First-principles data

ZrLa2Te5 (Pnma, No. 62); r²SCAN+rVV10; unit cell volume: 985.3 Å³; number of atoms in the cell: 32
VLiRb2Cl6 (R-3m, No. 166); r²SCAN; unit cell volume (hexagonal axes): 1504 Å³; number of formula units Z: 6
Pd7Y3Ge4 (C2/m, No. 12); r²SCAN; unit cell volume: 496.4 Å³; number of atoms in the cell: 28
Zn2CaCs2S4 (C2/m, No. 12); r²SCAN; unit cell volume: 480.7 Å³; number of atoms in the cell: 18
BiRhSe (P213, No. 198); r²SCAN; unit cell volume: 254.8 Å³; number of formula units Z: 4; volume per atom: 21.23 Å³
ZrTe2Se (P21/m, No. 11); optB86b-vdW; unit cell volume: 219.8 Å³; number of atoms in the cell: 8
Ga (R-3m, No. 166); r²SCAN; unit cell volume (hexagonal axes, 36 atoms): 781.4 Å³
HgB2Si8N8 (P-3m1, No. 164); LDA; unit cell volume (19 atoms): 344.6 Å³
CrZrN2 (P4/mmm, No. 123); GGA-PBEsol; unit cell volume (4 atoms): 42.12 Å³
TiTe4 (P4/mcc); GGA-PBEsol; unit cell volume: 276.9 Å³; number of atoms in the cell: 10
RbSrCO3F (P-6m2, No. 187); r²SCAN; unit cell volume: 116.2 Å³; number of atoms in the cell: 7
SnCuAg2 (Pmm2, No. 25); MACE-MPA-0 (machine-learned potential); unit cell volume: 142.9 Å³; number of atoms in the cell: 8; volume per atom: 17.86 Å³
Ga2SbS (C2/m, No. 12); PET-OMAD-S (machine-learned potential); unit cell volume: 163.1 Å³; number of atoms in the cell: 8
Ni5Mg2B2As (P4/mbm, No. 127); r²SCAN; unit cell volume (20 atoms): 220.4 Å³
Ga4InAlN6 (Cm, No. 8); GGA-PBE; unit cell volume: 293.0 Å³; number of atoms in the cell: 24; volume per atom: 12.21 Å³
ordered Ge0.75Si0.25 (C2/m, No. 12); GGA-PBEsol; unit cell volume (32 atoms): 709.8 Å³
ZnFeBa4N2 (P4/mmm, No. 123); r²SCAN; unit cell volume: 220.5 Å³; number of formula units Z: 1; volume per atom: 27.56 Å³
Cr2Ga (I4/mcm); GGA-PBEsol; unit cell volume (Z = 4): 152.6 Å³; volume per atom: 12.71 Å³
GaAl3As4 (Pm); GFN1-xTB (tight binding); unit cell volume: 177.9 Å³; number of formula units Z: 1; volume per atom: 22.24 Å³
4H diamond (C) (P63/mmc); MACE-MPA-0 (machine-learned potential); unit cell volume (8 atoms): 46.12 Å³; volume per atom: 5.765 Å³
PtPd4La (Cmmm, No. 65); r²SCAN+SOC; unit cell volume (Z = 2): 221.2 Å³
Ga2O3 (Ia-3); HSE; unit cell volume: 794.1 Å³; number of formula units Z: 16
CuSiO3 (P-1, No. 2); r²SCAN+U; unit cell volume: 224.0 Å³; number of atoms in the cell: 20
Rh2CaP2 (I4/mmm, No. 139); r²SCAN; unit cell volume: 155.7 Å³; number of formula units Z: 2
Rh12La2Sb7 (P-3, No. 147); r²SCAN; unit cell volume (Z = 1): 392.1 Å³; volume per atom: 18.67 Å³
hcp Tc (P63/mmc); GGA-PBE; unit cell volume (2 atoms): 28.81 Å³
rock-salt GeSe; LDA; unit cell volume (8 atoms): 167.9 Å³
ordered MnSn0.5Ge0.5 (I4mm, No. 107); MACE-MPA-0 (machine-learned potential); unit cell volume (8 atoms): 132.7 Å³
C20H23N3O6S2 (P1); r²SCAN+rVV10; unit cell volume (Z = 1): 513.5 Å³
ordered Hf0.5Ti0.5O2 (Pc, No. 7); GGA-PBE; unit cell volume (12 atoms): 130.9 Å³
NpCa2LiSe4 (P2/m, No. 10); r²SCAN+rVV10; unit cell volume (Z = 1): 201.7 Å³
HfZnN2 (P3m1, No. 156); GGA-PBEsol; unit cell volume (4 atoms): 47.37 Å³